formula & space group & system & functional & remark & result \\
\hline
V$_2$Ga$_5$ contact on SiGe(001) & - & - & r²SCAN & - & γ$_{int}$ 0.94 J/m^2 \\
Sc$_9$Al$_3$O$_2$ & P-3m1, no. 164 & - & r²SCAN & - & bulk modulus K 91 GPa \\
Zn$_3$BeTe$_4$ & I-42m, no. 121 & - & r2SCAN+rVV10 & - & single-axis rms displacement u$_{rms}$ (Zn, 0 K) 0.049 Å; single-axis rms displacement u$_{rms}$ (Be, 0 K) 0.072 Å; single-axis rms displacement u$_{rms}$ (Te, 0 K) 0.038 Å \\
Mg$_2$Pd$_5$Pt & Pbam, no. 55 & - & r²SCAN & - & average Bader charge of Mg 1.63 e; average Bader charge of Pd -0.49 e; average Bader charge of Pt -0.81 e \\
Sr$_6$SnO$_8$ & Fm-3m, no. 225 & Vac$_\text{Sn}$ center & r2SCAN with HSE06 band edges & - & luminescence band width at room temperature for capture of an electron by the defect with charge -1 0.46 eV \\
Ag2HgSF2 & Cmcm & - & r²SCAN & - & E above hull 38 meV atom⁻¹; energy of cohesion 2.69 eV/atom; mass density 7.08 g/cc; DFT+SOC formation energy -0.865 eV/atom \\
amorphous AlHfO (atomic ratio Al:Hf:O = 25:12.5:62.5) & - & In$_\text{Al}$ center & HSE & this method missed its lab check; a learned potential made the glass; only 2 of 6 sites gave a value & σ of the vertical level E − E$_V$ over sites, q = +1 → 0 0.56 eV; σ of the vertical level E − E$_V$ over sites, q = 0 → +1 0.36 eV \\
SrMgP$_3$O$_2$N$_5$ & P2$_1$/c, no. 14 & H$_\text{i}$ center, in the growth environment that most promotes this defect & r2SCAN with HSE06 band edges & - & charge-state +1 formation energy (E$_F$ at the VB maximum) -0.72 eV; charge-state 0 formation energy (E$_F$ at the VB maximum) 3.38 eV; charge-state -1 formation energy (E$_F$ at the VB maximum) 5.55 eV \\
Y$_2$SnBi & Cmcm, no. 63 & - & r2SCAN+rVV10 & - & DOS at the Fermi level 0.35 per eV per atom \\
Mg$_3$ZrRh$_4$ & R-3m, no. 166 & - & PET-MAD-S 1.6 (machine-learned potential) & - & bulk modulus K 132 GPa \\
Li$_2$PbHgBr$_6$ & R3, no. 146 & - & r2SCAN+rVV10 & - & E above hull 43 meV atom⁻¹; energy of cohesion 2.73 eV/atom; mass density 5.46 g/cc; DFT+SOC formation energy -1.098 eV/atom \\
spinel cadmium aluminum sulfide & - & - & r²SCAN & - & average Bader charge of Cd 0.94 e; average Bader charge of Al 2.36 e; average Bader charge of S -1.42 e \\